With DD-RSH-CAM, we obtain for CuRb3I2 (Immm) (+1% biaxial strain parallel to (001)) a calculated lowest direct bandgap of 3.825 eV.

Calculations on GaCo2MnC (P4/mmm) with r²SCAN yield an interband part of Im ε(ω) at a photon energy of 3 eV of 14 and an interband part of Im ε(ω) at a photon energy of 5 eV of 12.

Calculations on La3Bi2Sb (Immm) with r²SCAN+rVV10 yield a real dielectric function ε_1(633 nm) of 9.8 and an ε″(633 nm) of 9.5.

With r²SCAN, we obtain for CrHfSi (Pnma) an rms displacement of Si along the a axis at 298 K of 0.064 Å, a root-mean-square displacement of silicon atoms along b at 298 K of 0.065 Å and an rms displacement of Si along c at 298 K of 0.073 Å.

With r²SCAN+U, we obtain for WCrBaO6 (C2) a Ba 5p orbital occupancy per atom of 5.9, a barium 5p band centre (filled states only, valence band top at zero) of -10.79 eV, a Cr 3d orbital occupancy per atom of 3.9, a chromium 3d band centre (filled states only, valence band top at zero) of -3.00 eV, a W 5d orbital occupancy per atom of 2.9 and a tungsten 5d band centre (filled states only, valence band top at zero) of -4.84 eV.

Calculations on PuPdLi4O6 (C2) with r²SCAN+U yield a calculated E_g of 1.04 eV.

With r²SCAN shifted to the HSE06 gap, we obtain for Sr3Ga2Se6O18 (R-3c) a refractive index in the long-wavelength limit of 1.82, an ε_∞ of 3.30, an index of refraction at 589 nm of 1.84, an optical anisotropy Δn in the long-wavelength limit of 0.129, a birefringence (λ = 589 nm) of 0.139 and an Abbe's number of 40.

With r²SCAN, we obtain for GaNi7 (P-6m2) an interband part of Im ε(ω) at a photon energy of 3 eV of 11 and an interband part of Im ε(ω) at a photon energy of 5 eV of 6.3.

Calculations on α-Dy2S3 (r²SCAN-relaxed geometry) with an optimally tuned hybrid (remark: 4f levels left out) yield a calculated E_g (direct) of 1.86 eV. Experiment gives Dy2S3 (Pnma) a band gap of 1.77 eV (orthorhombic).

With r²SCAN, we obtain for NiCo5NbTi (Pmm2) (remark: doubtful: the cells may be in different spin or electronic states, so their differences needn't come from the stated change) a D(E) averaged from about 0.2 eV below to about 0.2 eV above E_F of 0.546 states/eV per atom.

With r²SCAN, we obtain for Ir3Fe3Si2 (R3m) a nearest-neighbour spacing d(Fe–Fe) of 2.45 Å, a NN Fe–Si separation of 2.50 Å, a NN Fe–Ir separation of 2.51 Å and a NN Ir–Si separation of 2.52 Å.

With r²SCAN+rVV10, we obtain for Ag3NbCl8 (C222) a ΔH_f of -1.07 eV/atom.

With r²SCAN, we obtain for YRa2O3Cl (P4/nmm) a mean net atomic charge of Ra from Bader analysis of 1.58 e, a mean net atomic charge of Y from Bader analysis of 2.13 e, a mean net atomic charge of O from Bader analysis of -1.48 e and a mean net atomic charge of Cl from Bader analysis of -0.84 e.

Calculations on a (11-22) slab of D88 Zr5Si3 with r²SCAN yield an electron work function of 3.64 eV.

Calculations on a (001) slab of B20 GaPd (14.6 Å thick film) with r²SCAN yield an electron work function of 4.45 eV.

With r²SCAN+U+rVV10, we obtain for CoSnF6·6H2O (P-1) a Co magnetic moment of 2.65 μ_B.